{"compound": "monoclinic MoGd2O6", "method": "PBEsol+U", "static ε_r": 20}
{"compound": "RuNbLiSi", "space_group": "F-43m, cubic", "method": "GAM", "static ε_r": 37}
{"compound": "VCa5O6", "space_group": "C2/m, monoclinic", "method": "r2SCAN+U and HSE06", "static ε_r": 12}
{"compound": "VAlCa2O6", "space_group": "C2/m, monoclinic", "method": "r²SCAN", "static ε_r": 43}
{"compound": "Bi4Sb2S9", "space_group": "C2/c, monoclinic", "method": "r2SCAN and r2SCAN+rVV10", "static ε_r": 34}
{"compound": "Ti6Li2O13", "space_group": "C2/m, monoclinic", "method": "r²SCAN", "static ε_r": 29}
{"compound": "TiAuF6", "space_group": "P-1, triclinic", "method": "r2SCAN+U+rVV10 and HSE06", "static ε_r": 9}
{"compound": "ordered KLiS0.5Se0.5", "space_group": "P4mm, tetragonal", "method": "r²SCAN", "static ε_r": 8}
{"compound": "CoLiAsO4", "space_group": "Pnma, orthorhombic", "method": "r2SCAN+U and HSE06", "static ε_r": 8}
{"compound": "In2Ba2O5", "space_group": "I-42m, tetragonal", "method": "r²SCAN", "static ε_r": 16}
{"compound": "Pb2K2O3", "space_group": "I213, cubic", "method": "r²SCAN", "static ε_r": 10}
{"compound": "Nd2O2S", "space_group": "P-3m1", "method": "r²SCAN", "static ε_r": 14}